DFT results

When the Pd-Sn compound PdSn (space group Pnma, no. 62) is calculated with PET-MAD-S 1.6 (machine-learned potential), the unit cell volume is 156.5 Å³, the number of atoms in the cell is 8 and the volume per atom is 19.57 Å³.
When Li2EuGeS4 (space group I-42m, no. 121) is calculated with r2SCAN+D3, the cell volume (16 atoms) is 321.0 Å³ and the volume per atom is 20.06 Å³.
We ran MACE-MPA-0 (machine-learned potential) on the Mn-Co-Pt-Ni compound MnCo3PtNi3 (space group P-4m2, no. 115) and found that its volume of the unit cell (Z = 1) is 94.42 Å³ and its volume per atom is 11.80 Å³.
We ran r²SCAN on CuIn2AsSe2 (space group I-4m2, no. 119) and found that its cell volume V is 310.7 Å³, its number of formula units Z is 2 and its volume per atom is 25.89 Å³.
When the Ta-W-Nb compound Ta2W3Nb2 (space group R-3m, no. 166) is calculated with HSE, the volume of the unit cell (hexagonal axes, Z = 3) is 353.2 Å³.
When the Y-Sc-Al compound YSc3Al4 (space group Pmma, no. 51) is calculated with r²SCAN, the volume of the conventional unit cell is 324.8 Å³ and the number of atoms in the cell is 16.
We ran r2SCAN+rVV10 on Sn2SCl2 (space group P2_1/m, no. 11) and found that its unit-cell volume (Z = 2) is 275.4 Å³.
We ran r²SCAN on ZrH2Se (space group R3m) and found that its unit cell volume (hexagonal axes, Z = 3) is 148.3 Å³.
We ran B3PW91 on KTlTe2 (space group I4/mcm) and found that its unit cell volume is 584.6 Å³ and its number of formula units Z is 4.
When the tantalum rhenium molybdenum phosphide TaRe2Mo2P5 (space group Amm2, no. 38) is calculated with GGA-PBE, the unit-cell volume (Z = 2) is 293.9 Å³.
We ran BLYP on bismuthyl iodate (space group Pca2_1, no. 29) and found that its unit-cell volume is 405.1 Å³ and its number of formula units Z is 4.
We ran SOGGA11 on the Mo-W-Ru-Ni compound MoWRu4Ni4 (space group Amm2, no. 38) and found that its unit cell volume is 266.9 Å³, its number of formula units Z is 2 and its volume per atom is 13.34 Å³.
When the cadmium iron chromium oxide CdFe2CrO6 (space group P1, no. 1) is calculated with r2SCAN+U, the unit cell volume (Z = 1) is 106.9 Å³.
When the zirconium ruthenium platinum silicide Zr2Ru3PtSi3 (space group Amm2, no. 38) is calculated with MACE-MPA-0 (machine-learned potential), the cell volume V is 275.6 Å³ and the number of formula units Z is 2.
When neodymium dititanate (space group P2_1, no. 4) is calculated with BLYP, the unit cell volume is 581.2 Å³ and the number of atoms in the cell is 44.
We ran r²SCAN on the copper magnesium zinc telluride Cu2Mg7Zn19Te27 (space group Imm2, no. 44) and found that its unit cell volume is 3203 Å³ and its number of atoms in the cell is 110.